First-principles data

Task: estimate the r2SCAN result for trigonal GeSi8As7 [P-3m1].
Answer: magnetic moment per formula unit 0.00 μB

Q: What does HSE06 give for orthorhombic intermetallic IrCo3 [Imm2]?
A: The magnetic moment per formula unit is 6.97 μB.

Q: What does PBE+U give for rhombohedral iron nickel oxide (FeNi5O8) [R-3m] (remark: another spin order may be lower)?
A: The magnetic moment per formula unit is 4.00 μB.

Q: What does r2SCAN give for CaPbScTaO6 [R3]?
A: The magnetic moment per formula unit is 0.00 μB.